Computed values

r2SCAN+rVV10 gives AuF2 in Cmce a magnitude of the Au spin magnetic moment with spin-orbit coupling of 0.41 μB.

r2SCAN+U predicts that KMnPuBr₆ in P-31c has a magnitude of the Mn spin magnetic moment with spin-orbit coupling of 4.58 μB and a magnitude of the Pu spin magnetic moment with spin-orbit coupling of 4.65 μB.

r2SCAN meta-GGA predicts that Hf₂TiAl in P4/mmm has a magnitude of the Ti spin magnetic moment with spin-orbit coupling of 0.59 μB.

r2SCAN meta-GGA gives Gd₂ReB₆ in Pbam a magnitude of the Gd spin magnetic moment with spin-orbit coupling of 6.94 μB, a magnitude of the Re spin magnetic moment with spin-orbit coupling of 0.14 μB and a total spin moment (SOC included) of 13.88 μB per formula unit.

r2SCAN+rVV10 predicts that FrAm₂Cl₈ in C2/m has a magnitude of the Am spin magnetic moment with spin-orbit coupling of 5.34 μB and a total spin moment (SOC included) of 10.67 μB per formula unit.

r2SCAN meta-GGA predicts that Ba₂AlIr₃O₁₂ in R-3m has a magnitude of the Ir spin magnetic moment with spin-orbit coupling of 0.78 μB.

r2SCAN+U+rVV10 gives Cs2TlMnBr6 in Fm-3m a magnitude of the Mn spin magnetic moment with spin-orbit coupling of 4.37 μB.

r2SCAN+rVV10 predicts that Rb₄Ce₃USe₈ in R-3m has a magnitude of the Ce spin magnetic moment with spin-orbit coupling of 1.03 μB, a magnitude of the U spin magnetic moment with spin-orbit coupling of 2.51 μB and a total spin moment (SOC included) of 5.86 μB per formula unit.

r2SCAN meta-GGA predicts that MgRhTeO₆ in P-31c has a magnitude of the Rh spin magnetic moment with spin-orbit coupling of 0.44 μB and a total spin moment (SOC included) of 0.98 μB per formula unit.

r2SCAN+rVV10 gives α-RuI₃ in R-3 a magnitude of the Ru spin magnetic moment with spin-orbit coupling of 0.56 μB and a total spin moment (SOC included) of 0.90 μB per formula unit.

r2SCAN+U predicts that Cs₃Ag₂PuCl₈ in C2/m has a magnitude of the Pu spin magnetic moment with spin-orbit coupling of 4.54 μB and a total spin moment (SOC included) of 4.86 μB per formula unit.

r2SCAN meta-GGA predicts that Rb₅Pu₃O₁₂ in P-62m has a magnitude of the Pu spin magnetic moment with spin-orbit coupling of 1.49 μB and a total spin moment (SOC included) of 4.61 μB per formula unit.

r2SCAN+rVV10 predicts that Tl₃Y₂PaS₆ in C2/m has a magnitude of the Pa spin magnetic moment with spin-orbit coupling of 0.85 μB and a total spin moment (SOC included) of 1.54 μB per formula unit.

r2SCAN+U predicts that RbBiCu₂F₈ in I422 has a magnitude of the Cu spin magnetic moment with spin-orbit coupling of 0.78 μB.

r2SCAN+U gives Tl₂InNpI₆ in R3 a magnitude of the Np spin magnetic moment with spin-orbit coupling of 3.74 μB and a total spin moment (SOC included) of 3.89 μB per formula unit.

r2SCAN+U predicts that CoIn₂SnO₆ in R3 has a magnitude of the Co spin magnetic moment with spin-orbit coupling of 2.61 μB.

r2SCAN meta-GGA gives SrCoSn₂ in Cmcm a magnitude of the Co spin magnetic moment with spin-orbit coupling of 1.53 μB.

r2SCAN meta-GGA gives YbMnRhGe₂ in I-4m2 a magnitude of the Yb spin magnetic moment with spin-orbit coupling of 0.09 μB and a magnitude of the Mn spin magnetic moment with spin-orbit coupling of 3.49 μB.

r2SCAN meta-GGA gives NaReO₂F₂ in Cmcm a magnitude of the Re spin magnetic moment with spin-orbit coupling of 0.25 μB.

r2SCAN meta-GGA predicts that CoInTaS₃ in P2₁/m has a magnitude of the Co spin magnetic moment with spin-orbit coupling of 1.41 μB, a magnitude of the Ta spin magnetic moment with spin-orbit coupling of 0.15 μB and a total spin moment (SOC included) of 1.23 μB per formula unit.

r2SCAN meta-GGA predicts that Ta5Co4P4 in I4/m has a magnitude of the Co spin magnetic moment with spin-orbit coupling of 0.86 μB.

r2SCAN meta-GGA gives MgCr₂HfS₆ in R3 a magnitude of the Cr spin magnetic moment with spin-orbit coupling of 2.78 μB and a total spin moment (SOC included) of 6.00 μB per formula unit.

r2SCAN+rVV10 gives Y₄SnSb₂ in I-42d a magnitude of the Y spin magnetic moment with spin-orbit coupling of 0.24 μB and a total spin moment (SOC included) of 1.99 μB per formula unit.

r2SCAN meta-GGA predicts that FeIrP in F-43m has a magnitude of the Fe spin magnetic moment with spin-orbit coupling of 2.02 μB.

r2SCAN meta-GGA predicts that Na₃CmO₄ in Fmmm has an absolute local spin moment on curium including SOC of 4.68 μB, a magnitude of the O spin magnetic moment with spin-orbit coupling of 0.14 μB and a total spin moment (SOC included) of 4.85 μB per formula unit.

r2SCAN meta-GGA predicts that YbNiAl₂ in Cmcm has a magnitude of the Yb spin magnetic moment with spin-orbit coupling of 0.17 μB.

r2SCAN+rVV10 predicts that Pb₂TcBr₈ in C2/m has a magnitude of the Tc spin magnetic moment with spin-orbit coupling of 2.12 μB.

r2SCAN+rVV10 predicts that CuZnMnSnSe₄ in I-4 has a magnitude of the Mn spin magnetic moment with spin-orbit coupling of 4.18 μB.

r2SCAN meta-GGA gives Ni₈Pt₆Ga in P-1 a magnitude of the Pt spin magnetic moment with spin-orbit coupling of 0.29 μB and a total spin moment (SOC included) of 7.61 μB per formula unit.

r2SCAN+rVV10 gives CsCdNpS₃ in Cmcm a magnitude of the Np spin magnetic moment with spin-orbit coupling of 3.54 μB.

r2SCAN meta-GGA gives CuPtO₃ in Cmmm a magnitude of the Cu spin magnetic moment with spin-orbit coupling of 0.59 μB.

r2SCAN meta-GGA gives CoPt9Sn2 in P4/mmm a magnitude of the Co spin magnetic moment with spin-orbit coupling of 2.43 μB.